First-principles data

crystal	space group	theory	conventional cell volume (hexagonal axes, Z = 3) [Å³]
BiInSb2Te6	R3m	DFT (LDA)	938.4